Simulation summary

r2SCAN+rVV10 gives a neutral vacant H site (Va_H) in monoclinic BaC2O4·2H2O (P21/c) (in the hydrogen-rich limit, 4e position at fractional coordinates 0.46, 0.24, 0.47) a defect formation energy of 3.02 eV.
MACE-MPA-0 (machine-learned potential) gives a neutral In-on-Pd antisite in Sc4RhPd2In (R-3m) (32-atom cell, from the pure elements) a defect formation energy of 1.06 eV.
DFT (PBEsol) predicts that a neutral Al-on-Fe antisite in LuFe4Al8 (I4/mmm) (26-atom cell, from the pure elements) has a defect formation energy of 0.73 eV.
DFT (r2SCAN) predicts that a neutral S vacancy in ZnSO4 (Pnma) (S-rich) has a defect formation energy of 9.07 eV.
AM05 predicts that a neutral Zr-on-Ir antisite in Zr4IrGa (P4/mcc) (24-atom cell, from the pure elements) (remark: doubtful: it includes the strain energy of another functional's geometry) has a defect formation energy of 2.74 eV.
DFT (r2SCAN) predicts that a neutral vacant Te site (Va_Te) (next to 3 Cr and 1 In) in rhombohedral InCr3VTe8 (R3m) (vs. pure elements, 26 atoms/cell) has a defect formation energy of 1.99 eV.
HSE06+D3(BJ) gives the neutral Ta self-interstitial (Ta_i) in trigonal TaMoSSe3 (P3m1) (vs. pure elements, 48 atoms/cell) (remark: doubtful: it includes the strain energy of another functional's geometry) a defect formation energy of -0.38 eV.
PET-MAD-S 1.6 (machine-learned potential) gives a neutral H interstitial in Nb2Ti3C5 (C2/m) (30-atom cell, from the pure elements) a defect formation energy of 0.97 eV.